{"formula": "tetragonal Cr2PdCu", "sg": "#123", "xc": "PET-OMat-S (machine-learned potential)", "conventional cell volume [Å³]": 50.32, "number of atoms in the cell": 4}
{"formula": "cubic palladium hydride", "sg": "#221", "xc": "DFT-r2SCAN", "conventional cell volume [Å³]": 58.44, "number of atoms in the cell": 6}
{"formula": "cubic Zn4Se3S", "sg": "#221", "xc": "DFT-PBE", "conventional cell volume [Å³]": 149.6, "number of formula units Z": 1, "volume per atom [Å³]": 18.70}
{"formula": "Nb7Fe6", "sg": "R-3m", "xc": "r2SCAN+rVV10", "conventional cell volume (hexagonal axes, 39 atoms) [Å³]": 580.7}
{"formula": "tetragonal Ni3RhAl4", "sg": "#123", "xc": "DFT-r2SCAN", "conventional cell volume (Z = 1) [Å³]": 96.88}
{"formula": "monoclinic Sc4TeSe5", "sg": "#5", "xc": "DFT-PBEsol", "conventional cell volume [Å³]": 487.9, "number of atoms in the cell": 20}
{"formula": "rhombohedral Rb3Ac2Ta3O12", "sg": "#146", "xc": "DFT-r2SCAN", "conventional cell volume (hexagonal axes, 60 atoms) [Å³]": 918.6}
{"formula": "cubic perovskite STO", "xc": "PET-OMat-S+D3(BJ) (machine-learned potential)", "conventional cell volume [Å³]": 60.06, "number of formula units Z": 1, "volume per atom [Å³]": 12.01}
{"formula": "Pb3CdTe4", "sg": "Amm2", "xc": "rev-vdW-DF2", "conventional cell volume (Z = 2) [Å³]": 529.3}
{"formula": "defect chalcopyrite zinc thiogallate", "sg": "#82", "xc": "DFT-r2SCAN", "conventional cell volume (Z = 2) [Å³]": 292.6, "volume per atom [Å³]": 20.90}
{"formula": "orthorhombic strontium hydroxyfluoride", "sg": "#31", "xc": "DFT-r2SCAN", "conventional cell volume [Å³]": 116.6, "number of formula units Z": 2}
{"formula": "triclinic SrFe2IrO6(O2)", "sg": "#2", "xc": "r2SCAN+U", "conventional cell volume [Å³]": 147.7, "number of formula units Z": 1}